Calculated properties

| compound | symmetry | system | theory | smallest direct quasiparticle gap from G0W0 on top of HSE06 [eV] | Eg^dir − Eg (HSE06+G0W0) [eV] |
|---|---|---|---|---|---|
| triclinic AlSeF7 | P-1 | start: HSE06 | G₀W₀@HSE06 | 10.23 | 0.00 |